Calculated properties

TiFeNiPt (Pmmm) by DFT (r2SCAN) => energy above hull 30 meV/atom, cohesive energy 5.48 eV/atom, states at Fermi level 0.34 per eV per atom, unenhanced Sommerfeld coefficient 3.20 mJ/(mol K²), density 11.33 g/cm³, formation energy with spin-orbit coupling -0.555 eV/atom
RuPtCuAl3 (Pmm2) by PBEsol+DMFT => electronic heat capacity coefficient γ 19.962 mJ/(mol K²)
tetragonal Ta2V2GeSi (P4mm, tetragonal) by PBEsol+DMFT => electronic heat capacity coefficient γ 7.818 mJ/(mol K²)
tetragonal BaCuS2 (P4/nmm, tetragonal) by DFT (r2SCAN) => energy above hull 0.0 meV/atom, cohesive energy 4.32 eV/atom, states at Fermi level 0.42 per eV per atom, unenhanced Sommerfeld coefficient 3.96 mJ/(mol K²), density 4.85 g/cm³
cubic CrIr7 (Fm-3m, cubic) by PBEsol+DMFT => electronic heat capacity coefficient γ 30.872 mJ/(mol K²)
rhombohedral La2SnSb (R-3m, rhombohedral) by r2SCAN, harmonic, at constant volume => harmonic heat capacity at 298 K by r2SCAN 98.0 J/(mol K)
Hf2AlB6 (P6/mmm) by r2SCAN, harmonic, at constant volume => harmonic heat capacity at 298 K by r2SCAN 143.1 J/(mol K)
tetragonal NiIr2O6 (P4_2/mnm, tetragonal) by r2SCAN+U => energy above hull 0.0 meV/atom, states at Fermi level 0.29 per eV per atom, unenhanced Sommerfeld coefficient 6.21 mJ/(mol K²), density 9.59 g/cm³, formation energy with spin-orbit coupling -1.079 eV/atom